Formula; Method; Segregation energy at the deepest site [eV]; Volume added per dissolved atom [Å³]
F impurity in Cu at T = 600 K; r²SCAN; -1.23; 0.606